Computed values

rock salt-structured ZrN(001) with a Ba(110) overlayer was studied in r2SCAN+rVV10, where its work of separation equals 0.88 J/m², its work of adhesion (at most twice the metal's surface energy) equals 0.80 J/m², its contact angle equals 0 degrees and its spacing equals 2.98 Å.